{"compound": "monoclinic CaGeTe2", "space_group": "Pm", "method": "the RPA on a reaction (on r²SCAN's orbitals)", "RPA-computed energy cost of separating out solid Te [eV per Te atom]": -0.15}